Computed values

PBEsol gives Co5GaAl4 (P4/mmm) a volume of the conventional unit cell of 112.8 Å³ and a number of formula units Z of 1.
LDA predicts that TaGa3 (I4/mmm) has a volume of the conventional unit cell (8 atoms) of 120.0 Å³.
PBEsol gives cinnabar (HgS) (P3121) a volume of the conventional unit cell (6 atoms) of 137.6 Å³.
PBE gives Ti3Nb3Al2C4 (P-3m1) a volume of the conventional unit cell of 157.8 Å³ and a number of formula units Z of 1.
r2SCAN+rVV10 gives CsPbCl3 (R3m) a volume of the conventional unit cell (hexagonal axes, Z = 3) of 535.2 Å³ and a volume per atom of 35.68 Å³.
LDA gives chalcopyrite AgInSe2 a volume of the conventional unit cell (16 atoms) of 426.9 Å³ and a volume per atom of 26.68 Å³.
r2SCAN predicts that YFeCo3B (P6/mmm) has a volume of the conventional unit cell (12 atoms) of 151.0 Å³.
PBEsol gives In6P3AsSb2 (P3m1) a volume of the conventional unit cell of 345.5 Å³ and a number of formula units Z of 1.
PBEsol gives Zr3Ru2Cu (P4/mmm) a volume of the conventional unit cell of 101.4 Å³ and a number of atoms in the cell of 6.
PBE+D3 predicts that C (Fd-3m) has a volume of the conventional unit cell (8 atoms) of 45.32 Å³.
r2SCAN gives huttonite (ThSiO4) a volume of the conventional unit cell of 298.6 Å³ and a number of formula units Z of 4.
PBE gives CuInS2 (Pna21) a volume of the conventional unit cell of 349.4 Å³, a number of formula units Z of 4 and a volume per atom of 21.84 Å³.
r2SCAN predicts that LiNiRhCl6 (R3) has a volume of the conventional unit cell (hexagonal axes) of 575.4 Å³, a number of atoms in the cell of 27 and a volume per atom of 21.31 Å³.
PBEsol predicts that RhAg8 (I4/mmm) has a volume of the conventional unit cell (Z = 2) of 292.9 Å³.
r2SCAN+rVV10 predicts that In2Pb3Bi2 (Pnnm) has a volume of the conventional unit cell (Z = 2) of 427.1 Å³.
r2SCAN gives YScW2N6 (C2/c) a volume of the conventional unit cell of 600.0 Å³ and a number of atoms in the cell of 40.